## Ca75Al25 (amorphous)
Experimental results
Sommerfeld coefficient: 2.54 ×10⁻⁴ k_B/K per atom

## Hf8Nb33Ta34Ti11Zr14 (Im-3m)
Experimental results
Sommerfeld coefficient: 10 ×10⁻⁴ k_B/K per atom

## Ni74.75Al25.25 (Pm-3m, Cu3Au type, zero field, fit with T^2 ln T spin-fluctuation term)
Experimental results
Sommerfeld coefficient: 10.01 ×10⁻⁴ k_B/K per atom

## Fe30Co60Zr10 (amorphous)
Experimental results
Sommerfeld coefficient: 7.6 ×10⁻⁴ k_B/K per atom

## Al55.0Li35.8Cu9.2 (icosahedral quasicrystal (Bergman-type))
Experimental results
Sommerfeld coefficient: 0.382 ×10⁻⁴ k_B/K per atom

## Pd77.5Si16.5Cu6 (amorphous, metallic glass, fit over 1.8-3.6 K)
Experimental results
Sommerfeld coefficient: 1.46 ×10⁻⁴ k_B/K per atom

## Ca70Al30 (amorphous)
Experimental results
Sommerfeld coefficient: 2.19 ×10⁻⁴ k_B/K per atom

## Al56.1Li33.7Cu10.2 (icosahedral quasicrystal)
Experimental results
Sommerfeld coefficient: 0.42 ×10⁻⁴ k_B/K per atom

## (Mo0.4Ru0.6)80P20 (amorphous)
Experimental results
Sommerfeld coefficient: 4.3 ×10⁻⁴ k_B/K per atom

## (Mo0.6Ru0.4)84B16 (amorphous)
Experimental results
Sommerfeld coefficient: 3.7 ×10⁻⁴ k_B/K per atom

## Mg42Y8Zn50 (Frank-Kasper-type quasicrystal)
Experimental results
Sommerfeld coefficient: 0.76 ×10⁻⁴ k_B/K per atom

## Al55Li35.8Cu9.2 (Frank-Kasper-type quasicrystal)
Experimental results
Sommerfeld coefficient: 0.382 ×10⁻⁴ k_B/K per atom

## Pd74.5Cu9Si16.5 (amorphous, metallic glass)
Experimental results
Sommerfeld coefficient: 1.41 ×10⁻⁴ k_B/K per atom

## Al62Cu25.5Fe12.5 (icosahedral quasicrystal, Mackay-type)
Experimental results
Sommerfeld coefficient: 0.5 ×10⁻⁴ k_B/K per atom

## Au51Al34Yb15 (icosahedral quasicrystal (Tsai-type))
Experimental results
Sommerfeld coefficient: 7.8 ×10⁻⁴ k_B/K per atom

## Ni45Co5Mn36.5In13.5 (martensite (M phase))
Experimental results
Sommerfeld coefficient: 3.7 ×10⁻⁴ k_B/K per atom